Computed values

| compound | symmetry | method | real part of the dielectric constant at a wavelength of 633 nm | imaginary dielectric function ε$_2$(633 nm) |
|---|---|---|---|---|
| Y$_4$Pt$_3$Sn | #25 | r2SCAN | -1.5 | 14 |
| Zr$_4$GaC$_2$Sb | #187 | r2SCAN | -3.1 | 16 |